orthorhombic barium cuprate (Cmcm, no. 63) by r²SCAN => conventional cell volume (Z = 4) 259.2 Å³, volume per atom 16.20 Å³
NaErO2 (I41/amd) by LDA+U => conventional cell volume (16 atoms) 202.0 Å³
gamma′-TaCo3 by MS0 => conventional cell volume 46.04 Å³, number of formula units Z 1
tetragonal SrNi2P2 (I4/mmm, no. 139) by PBEsol => conventional cell volume 159.3 Å³, number of formula units Z 2
monoclinic V4FeIrSi2 (Pm, no. 6) by r²SCAN => conventional cell volume 100.9 Å³, number of formula units Z 1, volume per atom 12.61 Å³
Y2PtH4 (I4/mmm) by r²SCAN => conventional cell volume 164.1 Å³, number of formula units Z 2
tetragonal Co4IrNiAl6 (P4mm, no. 99) by PBEsol => conventional cell volume (12 atoms) 140.7 Å³, volume per atom 11.72 Å³
TiSiO4 (R-3m) by rigid-ion Morse (force field) => conventional cell volume (hexagonal axes, 36 atoms) 719.9 Å³, volume per atom 20.00 Å³